## LuRh3C (space group No. 221)
r2SCAN + spin-orbit coupling results
remark: The undoped crystal's own electrons and holes change the coefficient by 10 μV/K or more up to 10²⁰ per cm³ at 300 K, up to 10²¹ at 600 K and up to 10²¹ at 900 K, and the second set's often at heavier doping and lower temperature too. Those values, of which some even have their sign reversed, hang on the overlap, and on giving electrons and holes the same relaxation time. r2SCAN can close a real gap. HSE06 gives these bands no gap
electrical conductivity per relaxation time σ/τ of the undoped material at 300 K: 42 ×10¹⁸ per Ω m s
electrical conductivity per relaxation time σ/τ of the undoped material at 600 K: 47 ×10¹⁸ per Ω m s
electrical conductivity per relaxation time σ/τ of the undoped material at 900 K: 56 ×10¹⁸ per Ω m s

## CuPt-ordered InGaP2 (space group R3m)
r2SCAN + spin-orbit coupling results
intrinsic σ/τ along the a axis at 600 K: 0.00015 ×10¹⁸ per Ω m s
intrinsic σ/τ along the a axis at 900 K: 0.0089 ×10¹⁸ per Ω m s
c-axis electrical conductivity per relaxation time σ/τ of the undoped material at 600 K: 6.6e-05 ×10¹⁸ per Ω m s
c-axis electrical conductivity per relaxation time σ/τ of the undoped material at 900 K: 0.0037 ×10¹⁸ per Ω m s

## SrCa3Te4 (space group Cmmm)
r2SCAN + spin-orbit coupling results
intrinsic σ/τ along the a axis at 900 K: 0.00024 ×10¹⁸ per Ω m s
undoped electrical conductivity over relaxation time along the b axis at 900 K: 0.00024 ×10¹⁸ per Ω m s
c-axis electrical conductivity per relaxation time σ/τ of the undoped material at 900 K: 0.00023 ×10¹⁸ per Ω m s

## Ba2Cu2TeSF2 (space group No. 99)
r2SCAN + spin-orbit coupling results
electrical conductivity per relaxation time σ/τ of the undoped material at 900 K: 0.00084 ×10¹⁸ per Ω m s

## BaSr3Sb2O (space group I4mm)
HSE06 + spin-orbit coupling results
electrical conductivity per relaxation time σ/τ of the undoped material at 600 K: 6.4e-05 ×10¹⁸ per Ω m s
electrical conductivity per relaxation time σ/τ of the undoped material at 900 K: 0.0043 ×10¹⁸ per Ω m s

## BiTe2 (space group C2/m)
r2SCAN + spin-orbit coupling results
remark: The undoped crystal's own electrons and holes change the coefficient by 10 μV/K or more up to 10¹⁹ per cm³ at 300 K, up to 10¹⁹ at 600 K and up to 10²⁰ at 900 K, and the second set's often at heavier doping and lower temperature too. Those values hang on the gap, and on giving electrons and holes the same relaxation time. r2SCAN usually makes a gap too narrow. HSE06 gives these bands a gap of 0.15 eV
electrical conductivity per relaxation time σ/τ of the undoped material at 300 K: 0.46 ×10¹⁸ per Ω m s
electrical conductivity per relaxation time σ/τ of the undoped material at 600 K: 2.0 ×10¹⁸ per Ω m s
electrical conductivity per relaxation time σ/τ of the undoped material at 900 K: 4.8 ×10¹⁸ per Ω m s

## CuScAs2O7 (space group No. 5)
r2SCAN + spin-orbit coupling results
remark: The undoped crystal's own electrons and holes change the coefficient by 10 μV/K or more up to 10¹⁹ per cm³ at 600 K and up to 10²⁰ at 900 K, and the second set's often at heavier doping and lower temperature too. Those values, of which some even have their sign reversed, hang on the gap, and on giving electrons and holes the same relaxation time. r2SCAN usually makes a gap too narrow. HSE06 gives these bands a gap of 2.11 eV; The holes are so heavy that they may hop rather than move in bands, which the calculation assumes
relaxation-time-normalized electrical conductivity of the undoped crystal along its most conductive axis at 600 K: 0.072 ×10¹⁸ per Ω m s
relaxation-time-normalized electrical conductivity of the undoped crystal along its most conductive axis at 900 K: 0.70 ×10¹⁸ per Ω m s
undoped electrical conductivity over relaxation time along the second principal axis at 600 K: 0.058 ×10¹⁸ per Ω m s
undoped electrical conductivity over relaxation time along the second principal axis at 900 K: 0.57 ×10¹⁸ per Ω m s
σ/τ (no doping, third principal direction, T = 600 K): 0.054 ×10¹⁸ per Ω m s
σ/τ (no doping, third principal direction, T = 900 K): 0.52 ×10¹⁸ per Ω m s

## TiP-type HfAs
r2SCAN + spin-orbit coupling results
remark: The undoped crystal's own electrons and holes change the coefficient by 10 μV/K or more up to 10²¹ per cm³ at 300 K, up to 10²¹ at 600 K and up to 10²¹ at 900 K, and the second set's often at heavier doping and lower temperature too. Those values, of which some even have their sign reversed, hang on the overlap, and on giving electrons and holes the same relaxation time. r2SCAN can close a real gap. HSE06 gives these bands no gap
electrical conductivity per relaxation time σ/τ of the undoped material at 300 K: 140 ×10¹⁸ per Ω m s
electrical conductivity per relaxation time σ/τ of the undoped material at 600 K: 150 ×10¹⁸ per Ω m s
electrical conductivity per relaxation time σ/τ of the undoped material at 900 K: 160 ×10¹⁸ per Ω m s